When Ba$_2$Pt$_4$InGe$_3$ (barium platinum indium germanide) in P-4m2, #115 is calculated with r2SCAN, the DOS at E$_F$ with SOC is 0.60 per eV per atom.